Simulation summary

Calculations on orthorhombic HgNa2GeO4 (Pmn2_1, No. 31) with r2SCAN yield a hole effective mass along the c axis of 6.5 m₀, an effective mass of holes in the a direction of 6.6 m₀ and a m_h* (∥ b) of 35 m₀.

With r2SCAN+rVV10, we obtain for monoclinic C7H9NOS (P2_1/c, No. 14) a valence-band hole effective mass at an angle of 11° to the reciprocal axis a* of 3.5 m₀ and a m_h* (∥ b) of 49 m₀.